{"compound": "ferroelectric barium aluminum oxide", "system": "point defect Hᵢ", "method": "DFT-HSE06", "(-1/+1) defect level above the top of the valence band [eV]": 3.83, "(-1/+1) defect level below the bottom of the conduction band [eV]": 1.97}